Within r2SCAN, NdNiSn2 in Cmcm (remark: 4f moments left out) is found to have a total magnetic moment per formula unit of 0.00 μB.
Within r2SCAN, ScMn2 in Cmcm is found to have a total magnetic moment of 0.1 μB/formula unit.
Tl3MnPu2Te6 in C2/m was studied in r2SCAN+rVV10, where its magnetic moment equals 14.15 μB/formula unit.
hexagonal MnNiGe was studied in r2SCAN+rVV10, where its net moment equals 0.00 μB/formula unit.
Within LDA, Ti2BC in C2/m is found to have a total spin moment of 0.00 μB/formula unit.
CrVMoO6 in P42nm was studied in r2SCAN+U, where its total spin moment equals 5.00 μB/formula unit.
Within r2SCAN+rVV10, Tl2PbTe2 in P-3m1 is found to have a total spin moment of 0.00 μB/formula unit.
A-type Gd2O3 was studied in HSE03 (remark: other calculations of this phase find no net moment), where its magnetic moment equals 14.0 μB/formula unit.
Ba2FeNbO6 in P4/mmm was studied in HSE06 (remark: not the ground state), where its total magnetic moment equals 5.00 μB per formula unit.
perovskite InCrO3 was studied in r2SCAN, where its magnetic moment equals 0.00 μB/formula unit.
Within r2SCAN, UWB4 in Cmmm (remark: doubtful; other calculations of this phase find no net moment) is found to have a magnetic moment per formula unit of 1.87 μB.
Within LDA, CsCd2 in Pmmn is found to have a magnetic moment per formula unit of 0.00 μB.
Within r2SCAN, Tl2Si2O7 in C2/m is found to have a net magnetic moment of 0.00 μB/formula unit.
Within PBE+U, Mn3Co4CdO12 in Im-3 (remark: another spin order may be lower) is found to have a net moment of 19.0 μB/formula unit.
RbBa2PtO4 in I4/mmm was studied in r2SCAN, where its total spin moment equals 0.00 μB/formula unit.
Ca3Y(BO3)3 in Ama2 was studied in r2SCAN, where its magnetic moment equals 0.00 μB/formula unit.